Calculated properties

r²SCAN predicts that SrMgIn2 (Pnma) has a volume of the conventional unit cell of 446.6 Å³, a number of formula units Z of 4 and a volume per atom of 27.91 Å³.

PBEsol gives monoclinic HgIn4S3 (P2/c) a volume of the conventional unit cell (Z = 2) of 366.4 Å³.

vdW-DF-cx gives orthorhombic SbSeBr (antimony selenide bromide) (Pnma) a unit cell volume (12 atoms) of 337.3 Å³.

PBEsol predicts that tetragonal TiHf2Mg2 (I4/mmm) has a cell volume V (Z = 2) of 207.2 Å³.

r²SCAN predicts that NbMnRuAl (F-43m) has a unit cell volume of 236.5 Å³ and a number of atoms in the cell of 16.

MS2 predicts that In3AlN4 (Pc) has a cell volume V of 226.0 Å³ and a number of atoms in the cell of 16.

PET-OMAD-S (machine-learned potential) predicts that zircon-type BTaO4 has a conventional cell volume (Z = 4) of 212.0 Å³.

r²SCAN+U gives cubic Cr2Sr3Ge3O12 (Ia-3d) a unit cell volume (160 atoms) of 1987 Å³.

r²SCAN predicts that monoclinic MnCrScC2 (C2/m) has a cell volume V of 226.2 Å³ and a number of atoms in the cell of 20.

PET-OMAD-S (machine-learned potential) gives tetragonal GaIn3P4 (P-4m2) a volume of the unit cell of 192.2 Å³ and a number of atoms in the cell of 8.

r²SCAN gives trigonal Zn3Al3Si2TaO14 (P321) a volume of the unit cell of 244.5 Å³ and a number of atoms in the cell of 23.

r²SCAN+rVV10 predicts that orthorhombic Al3Li3K6Sb2As4 (C222) has a unit cell volume (36 atoms) of 916.9 Å³ and a volume per atom of 25.47 Å³.

PBEsol+D3(BJ) gives monoclinic ZnHgMg2Te4 (C2) a unit cell volume of 495.1 Å³ and a number of formula units Z of 2.

r²SCAN gives rhombohedral Be3ZnTeO7 (R3m) a cell volume (hexagonal axes) of 364.3 Å³ and a number of formula units Z of 3.

PET-OMAD-S+D3(BJ) (machine-learned potential) predicts that InGaSe2 (P-3m1) has a conventional cell volume of 201.4 Å³ and a number of formula units Z of 2.

PET-OMat-S (machine-learned potential) predicts that rhombohedral Ga5PAs2Sb2 (R3m) has a cell volume (hexagonal axes) of 769.9 Å³ and a number of atoms in the cell of 30.

PBEsol gives trigonal Cu2Ni3Pt (P-3m1) a conventional cell volume of 138.3 Å³ and a number of formula units Z of 2.

HSE06 predicts that orthorhombic Zn3IrTa4 (Pmmm) has a unit cell volume (Z = 1) of 127.2 Å³.

r²SCAN gives orthorhombic Al2GaPdLa (Imm2) a conventional cell volume (10 atoms) of 202.8 Å³.

r²SCAN predicts that orthorhombic CdPd3La2 (Pmc21) has a cell volume V (12 atoms) of 270.4 Å³ and a volume per atom of 22.53 Å³.

r²SCAN predicts that CsTa3Te3 (P63/m) has a unit-cell volume (14 atoms) of 450.5 Å³ and a volume per atom of 32.18 Å³.

PET-OMAD-S (machine-learned potential) gives cubic AgGeSb (P213) a unit cell volume (12 atoms) of 264.6 Å³.

HISS gives monoclinic AuAgRh4La4 (C2/m) a volume of the unit cell (20 atoms) of 470.9 Å³.

MACE-MPA-0 (machine-learned potential) gives SrCu2Cd (R-3m) a volume of the unit cell (hexagonal axes, 12 atoms) of 281.5 Å³ and a volume per atom of 23.46 Å³.